{"formula": "tetragonal Al2TeS", "sg": "P4/mmm, #123", "xc": "PET-OMat-S (machine-learned potential)", "frequency of the lowest Γ-point optical mode (negative values denote imaginary frequencies) [cm⁻¹]": -175.1}